Calculations on amorphous Al0.5Ta0.5O1.22N0.52 on a GaN substrate with r2SCAN with hybrid band edges (remark: a learned potential made the glass; this method failed a lab check: barrier for electrons) yield an Ec(Al0.5Ta0.5O1.22N0.52) - Ec(GaN) of 1.18 eV.
Calculations on OsO2/Ge(110) with r2SCAN with HSE06 band edges (remark: this method failed its lab check) yield an electron Schottky barrier of 0.12 eV and a hole Schottky barrier of 0.53 eV.